tulameenite (CuFePt₂) was studied in optB88-vdW, where its magnetization M equals 0.9 μB per atom.